Calculated properties

## Cd3In2O6 (#160)
BEEF-vdW results
unit-cell volume (hexagonal axes, Z = 3): 524.4 Å³

## KCrP2S7 (#5)
GGA-PBE results
cell volume (Z = 2): 553.3 Å³

## Cd4Zn2SeS5 (#156)
MACE-MPA-0+D3(BJ) (machine-learned potential) results
unit cell volume: 285.5 Å³
number of atoms in the cell: 12
volume per atom: 23.79 Å³

## δ-NbN
GGA-PBE results
unit cell volume (Z = 4): 86.29 Å³

## Ni4LiCu (P2/m)
PET-OMat-S (machine-learned potential) results
unit-cell volume (6 atoms): 65.99 Å³

## BeCd5 (#155)
GGA-PBEsol results
conventional cell volume (hexagonal axes, 18 atoms): 340.4 Å³
volume per atom: 18.91 Å³

## Sc2Nb2O7 (Fd-3m)
GGA-PBEsol results
unit cell volume (Z = 8): 967.9 Å³

## Pd2In3Pb (#42)
r²SCAN results
volume of the unit cell: 508.1 Å³
number of formula units Z: 4

## CaPb2Br6 (#166)
optB88-vdW results
unit-cell volume (hexagonal axes): 939.2 Å³
number of formula units Z: 3

## CsScWO3F4 (P1)
r2SCAN+rVV10 results
unit cell volume: 498.6 Å³
number of atoms in the cell: 30

## antifluorite Mg2Si
r2SCAN0 results
cell volume: 252.8 Å³
number of atoms in the cell: 12
volume per atom: 21.07 Å³

## Y4C7 (#14)
r²SCAN results
unit cell volume (Z = 4): 636.7 Å³

## 2H-InAs
r²SCAN results
unit cell volume: 113.4 Å³
number of atoms in the cell: 4

## C3Si (#51)
r²SCAN results
cell volume V (8 atoms): 64.17 Å³

## MoPd4 (#166)
HSE results
unit cell volume (hexagonal axes, Z = 3): 223.6 Å³

## Ba2SnO4 (Fddd)
r2SCAN+rVV10 results
unit-cell volume (56 atoms): 1113 Å³